DFT results

[r2SCAN meta-GGA] TiGe2 (space group Pnma): unit cell volume (Z = 4) = 196.7 Å³, volume per atom = 16.39 Å³
[r2SCAN meta-GGA] SrIrBe (space group P63/mmc): cell volume (Z = 2) = 119.9 Å³
[DFT (PBE)] PbCl4 (space group P-6m2): volume of the unit cell = 185.5 Å³, number of atoms in the cell = 5
[MACE-MPA-0 (machine-learned potential)] Cu2CdSiSe2Te2 (space group C2): volume of the conventional unit cell (16 atoms) = 416.8 Å³
[DFT (PBE)] B1 BaTe: volume of the conventional unit cell = 356.2 Å³, number of atoms in the cell = 8, volume per atom = 44.53 Å³
[BEEF-vdW] Sr4Zn (space group I4/mmm): cell volume (10 atoms) = 451.5 Å³
[DFT (PBE)] Zn2SiO4 (space group I4/mmm): unit cell volume (14 atoms) = 133.5 Å³
[HSE06 hybrid DFT] SrMo2Si2C (space group P4/mmm): cell volume (6 atoms) = 97.96 Å³
[r2SCAN meta-GGA] LiTaN2 (space group I41/amd): volume of the unit cell (16 atoms) = 160.6 Å³, volume per atom = 10.04 Å³
[SevenNet-0 (machine-learned potential)] LuTbCr4 (space group F-43m): conventional cell volume = 401.7 Å³, number of atoms in the cell = 24
[r2SCAN meta-GGA] Lu3Ru4Ge13 (space group Pm-3n): unit cell volume (40 atoms) = 712.4 Å³, volume per atom = 17.81 Å³
[DFT (PBEsol)] Mg4ZnGa (space group P4/mmm): volume of the unit cell (Z = 1) = 117.0 Å³
[LDA+U] TmAl3 (space group Pm-3m): cell volume = 71.67 Å³, number of formula units Z = 1
[HSE06 hybrid DFT] Au3Zn7Cu (space group Cm): unit cell volume = 330.0 Å³, number of atoms in the cell = 22
[r2SCAN meta-GGA] BaTcO3 (space group Pm-3m): cell volume = 65.60 Å³, number of formula units Z = 1, volume per atom = 13.12 Å³
[PET-OMAD-S (machine-learned potential)] ScGe (space group Cmcm): volume of the conventional unit cell = 148.4 Å³, number of formula units Z = 4
[r2SCAN meta-GGA] Sc2ZrOs2Cd (space group P4/mmm): cell volume V = 111.8 Å³, number of formula units Z = 1
[DFT (PBE)] MgBi2 (space group P6/mmm): unit cell volume = 91.47 Å³, number of formula units Z = 1, volume per atom = 30.49 Å³
[MACE-MPA-0 (machine-learned potential)] Cr2NF (space group R-3m): volume of the unit cell (hexagonal axes, 12 atoms) = 176.8 Å³, volume per atom = 14.73 Å³
[SCAN] CuAu-ordered Ga0.5Al0.5As: unit cell volume (4 atoms) = 91.04 Å³
[DFT (PBEsol)] PtAuNiGa (space group P4/nmm): unit cell volume (Z = 2) = 112.7 Å³
[r2SCAN meta-GGA] Ba2As6O11 (space group P1): unit cell volume = 321.3 Å³, number of atoms in the cell = 19
[HSE06 hybrid DFT] MgRh2AgB (space group P4/mmm): unit cell volume = 70.71 Å³, number of atoms in the cell = 5, volume per atom = 14.14 Å³
[rVV10] Hf2TiS3Se3 (space group R3): unit-cell volume (hexagonal axes) = 626.4 Å³, number of formula units Z = 3, volume per atom = 23.20 Å³
[HSE06 hybrid DFT] Nb11Mo6ReO48 (space group P1): cell volume V = 919.4 Å³, number of formula units Z = 1
[optB88-vdW] Ca2N (space group R-3m): volume of the conventional unit cell (hexagonal axes, 9 atoms) = 211.1 Å³
[r2SCAN meta-GGA] jadeite (NaAlSi2O6) (space group C2/c): cell volume V = 402.4 Å³, number of formula units Z = 4
[non-SCC DFTB (tight binding)] SiC (space group Amm2): unit cell volume (Z = 8) = 181.2 Å³
[DFT (PBEsol)] HfZrZn (space group I4mm): cell volume (Z = 2) = 116.2 Å³
[DFT (PBEsol)] La5GaTe4 (space group I4/m): volume of the unit cell = 644.2 Å³, number of atoms in the cell = 20
[DFT (PBEsol)] SrTl5 (space group Cmmm): unit cell volume (12 atoms) = 345.8 Å³
[DFT (PBEsol)] LaZn5P (space group P4/mmm): unit cell volume = 135.4 Å³, number of formula units Z = 1